Simulation summary

1. orthorhombic Cr3CAs (Cmcm): DFT (PBEsol) largest atom-resolved magnetic moment 0.99 μB, μ_0M_s 0.00 T, magnitude of the spin polarization at the Fermi level 0.00 %, lowest energy among non-FM spin configurations, referenced to FM -54 meV per magnetic atom
2. orthorhombic Cu2NiTeO6 (Ibca): r²SCAN+U+rVV10 largest atom-resolved magnetic moment 1.69 μB, μ_0M_s 0.00 T, lowest energy among non-FM spin configurations, referenced to FM -10 meV per magnetic atom
3. orthorhombic chromium dioxide (Pbca): r2SCAN meta-GGA largest atom-resolved magnetic moment 1.81 μB, μ_0M_s 0.79 T, lowest energy among non-FM spin configurations, referenced to FM 67 meV per magnetic atom [expt.: CrO2 (P42/mnm): saturation magnetisation 0.647 T (298 K)]
4. Fe4Rh3Ir9 (Pm-3n): r2SCAN meta-GGA largest atom-resolved magnetic moment 3.25 μB, μ_0M_s 0.00 T, magnitude of the spin polarization at the Fermi level 0.00 %, lowest energy among non-FM spin configurations, referenced to FM -50 meV per magnetic atom
5. trigonal Sc2B (P-3m1): r2SCAN meta-GGA (remark: the magnetic order is undecided) largest atom-resolved magnetic moment 0.53 μB, μ_0M_s 0.13 T, magnitude of the spin polarization at the Fermi level 4 %, lowest energy among non-FM spin configurations, referenced to FM 0.0 meV per magnetic atom
6. triclinic Co5Ni2Pt5 (P-1): r2SCAN meta-GGA largest atom-resolved magnetic moment 2.22 μB, μ_0M_s 1.05 T, magnitude of the spin polarization at the Fermi level 62 %, lowest energy among non-FM spin configurations, referenced to FM 31 meV per magnetic atom
7. orthorhombic Fe2B7 (Pbam): r2SCAN meta-GGA (remark: the magnetic order is undecided) largest atom-resolved magnetic moment 1.25 μB, μ_0M_s 0.00 T, magnitude of the spin polarization at the Fermi level 0.00 %, lowest energy among non-FM spin configurations, referenced to FM -27 meV per magnetic atom
8. VP2O7 (Fdd2): r²SCAN+U largest atom-resolved magnetic moment 0.72 μB, μ_0M_s 0.00 T, lowest energy among non-FM spin configurations, referenced to FM -1 meV per magnetic atom